Calculated properties

crystal, symmetry, method, result, experiment
cesium lanthanum silver sulfide CsLa2AgS4, No. 63, r²SCAN+rVV10, calculated smallest direct gap 1.81 eV, -
zinc titanium oxide Zn3Ti2O7, No. 36, HSE06, calculated smallest direct gap 4.27 eV, -
rubidium chromium chloride Rb5CrCl8, No. 65, HSE06, calculated smallest direct gap 4.32 eV, -
cesium copper selenide CsCuSe4, No. 19, r²SCAN+rVV10, calculated smallest direct gap 1.34 eV, -
Ga4 Li2 Na1 Sb1 Te6, No. 1, HSE06, calculated smallest direct gap 1.86 eV; calculated E_g (with SOC) 1.57 eV, -
barium lanthanum rhodium oxide Ba2LaRhO6, No. 12, HSE06, calculated smallest direct gap 1.30 eV, -
Ca3AlSb3, Pnma, HSE06, calculated smallest direct gap 0.81 eV, band gap = 0.65 eV
gold rhenium chloride Au2ReCl8, No. 2, HSE06, calculated smallest direct gap 0.97 eV, -
LaY2In3Te6, C2/m, r²SCAN+rVV10, calculated smallest direct gap 0.83 eV; calculated E_g (with SOC) 0.13 eV, -
As2 Ge2 Te5, No. 164, HSE06, calculated smallest direct gap 0.60 eV; calculated E_g (with SOC) 0.37 eV, -
magnesium iridium fluoride MgIrF6, No. 149, HSE06, calculated smallest direct gap 2.18 eV, -
lanthanum indate, No. 185, HSE06, calculated smallest direct gap 3.78 eV; calculated E_g (with SOC) 3.63 eV, -